Calculated properties

At the PBEsol level, Al1 B2 N3 (P3m1) shows a volume of the unit cell (6 atoms) of 44.24 Å³.
At the r²SCAN+U level, lithium titanium vanadium oxide (Li4TiV3O8) (C2/m) shows a volume of the unit cell (Z = 2) of 288.6 Å³.
At the PET-OMAD-S (machine-learned potential) level, alpha-cristobalite SiO2 (P41212) shows a cell volume V (Z = 4) of 178.4 Å³.
According to optB86b-vdW, titanium silicide (Ti3Si) (Pm-3n) has a unit-cell volume (8 atoms) of 122.5 Å³.
At the PET-OMat-S+D3(BJ) (machine-learned potential) level, S1 Te4 Zn5 (Imm2) shows a volume of the unit cell (20 atoms) of 524.8 Å³ and a volume per atom of 26.24 Å³.
At the PBEsol level, KSc2F7 (Cmmm) shows a conventional cell volume of 278.0 Å³ and a number of atoms in the cell of 20.
According to rVV10, 1T-PtSe2 (P-3m1) has a unit-cell volume (Z = 1) of 65.34 Å³.
According to r²SCAN, Cl1 La1 O3 Se1 (P21/m) has a unit-cell volume of 283.3 Å³, a number of atoms in the cell of 12 and a volume per atom of 23.61 Å³.